First-principles data

Crystal & Symmetry & Functional & Remark & Result \\
\hline
InIr2Y & No. 194 & PET-MAD-S 1.6 (machine-learned potential) & - & volume of the conventional unit cell (8 atoms) 157.0 Å³ \\
NaCl-type BiY & - & r²SCAN & - & volume of the unit cell 252.7 Å³; number of formula units Z 4 \\
MnOSc2 & No. 160 & r²SCAN & - & volume of the conventional unit cell (hexagonal axes) 182.7 Å³; number of formula units Z 3 \\
AlCu4Ti & No. 216 & r²SCAN & - & volume of the conventional unit cell 311.0 Å³; number of formula units Z 4 \\
KLiO6Ta2 & No. 146 & r2SCAN+D3(BJ)-ATM & - & unit cell volume (hexagonal axes, 30 atoms) 366.7 Å³ \\
Co & No. 225 & PBEsol & - & unit-cell volume (4 atoms) 41.53 Å³ \\
OSc2Zn & No. 160 & HSE06 & - & unit cell volume (hexagonal axes, Z = 3) 186.9 Å³ \\
Ga3ZnZr2 & No. 166 & r2SCAN+SOC & - & cell volume (hexagonal axes) 302.6 Å³; number of formula units Z 3 \\
Co2Ru & No. 63 & r²SCAN & - & volume of the unit cell 139.6 Å³; number of atoms in the cell 12 \\
Ag3Ti2 & No. 63 & r²SCAN & - & unit cell volume (20 atoms) 340.3 Å³ \\
TiV3O8 & C2/m & SevenNet-l3i5 (machine-learned potential) & - & volume of the unit cell (Z = 2) 250.2 Å³; volume per atom 10.42 Å³ \\
CdHgMgS4Zn & No. 82 & PBEsol & - & unit cell volume 365.4 Å³; number of formula units Z 2; volume per atom 22.84 Å³ \\
Mg2ZrO4 & Imma & PET-OMAD-S (machine-learned potential) & - & unit-cell volume 330.6 Å³; number of atoms in the cell 28 \\
CoFe6Hf9In14 & No. 225 & PBE & - & volume of the conventional unit cell (120 atoms) 2356 Å³ \\
PtSi & No. 12 & LDA & - & unit-cell volume 126.4 Å³; number of atoms in the cell 8 \\
AlCo2 & No. 227 & PET-OMat-S (machine-learned potential) & - & conventional cell volume 292.2 Å³; number of atoms in the cell 24; volume per atom 12.18 Å³ \\
Li2Na2S5Zn3 & No. 160 & r²SCAN & - & unit-cell volume (hexagonal axes) 662.4 Å³; number of formula units Z 3 \\
Fe4RuTi5 & No. 123 & r²SCAN & - & cell volume 130.6 Å³; number of atoms in the cell 10 \\
H4Tb & No. 139 & r²SCAN & - & cell volume 76.50 Å³; number of formula units Z 2; volume per atom 7.650 Å³ \\
GePbTe2 & No. 160 & MACE-MPA-0 (machine-learned potential) & - & unit-cell volume (hexagonal axes) 374.5 Å³; number of formula units Z 3 \\
HfZr2TiS8 & P-4m2 & PBEsol+U & - & unit cell volume (12 atoms) 234.5 Å³; volume per atom 19.54 Å³ \\
β-cristobalite O2Si & No. 122 & HSE06 & - & volume of the unit cell (Z = 4) 185.9 Å³ \\
BrI2K3 & No. 164 & PBE & - & unit cell volume 257.9 Å³; number of formula units Z 1 \\
GaMgNi2 & No. 225 & r²SCAN & - & volume of the conventional unit cell (Z = 4) 200.2 Å³ \\
Ba2Ga2SrZn2 & No. 166 & PET-OMat-S (machine-learned potential) & - & unit cell volume (hexagonal axes) 722.3 Å³; number of formula units Z 3 \\
AgCuNi7Sn3 & No. 44 & PBEsol & - & volume of the conventional unit cell 316.4 Å³; number of formula units Z 2; volume per atom 13.19 Å³ \\
Ba2MnSi2O7 & C2/c & r2SCAN+U & - & volume of the conventional unit cell (48 atoms) 734.9 Å³; volume per atom 15.31 Å³ \\
H2ILi & No. 11 & SevenNet-0+D3(BJ) (machine-learned potential) & doubtful & volume of the unit cell (8 atoms) 147.9 Å³; volume per atom 18.49 Å³ \\
F8HfLi2Sr & No. 82 & r²SCAN & - & unit-cell volume 290.4 Å³; number of atoms in the cell 24 \\
Bi2EuNa3S6 & No. 12 & HSE06 & - & unit cell volume 571.6 Å³; number of atoms in the cell 24 \\
Br3SrTl & No. 63 & r2SCAN+rVV10 & - & volume of the unit cell 691.8 Å³; number of atoms in the cell 20 \\
CuPt-type AgPt & - & PBEsol & - & cell volume V (hexagonal axes, 6 atoms) 93.66 Å³ \\